| Formula | Symmetry | Theory | Density of states at the Fermi level [per eV per atom] |
|---|---|---|---|
| BaTiTe3 | No. 20 | r²SCAN+rVV10 | 0.16 |
| Ca5Ga2Si | No. 140 | r2SCAN | 0.63 |
| BaLa2CuS5 | No. 140 | r2SCAN | 0.57 |
| BaCoRhAs2 | No. 119 | r2SCAN | 0.51 |